compound & symmetry & system & functional & remark & E$_{vac}$ − E$_F$ [eV] \\
\hline
ZrMo2Se4Te2 & Cm & sheet, 2 layers & HSEsol & doubtful & 5.22 \\
Ti3Ta3Si4 & Amm2 & (001) surface, ending in half a plane of Si over Ti & r2SCAN & - & 4.32 \\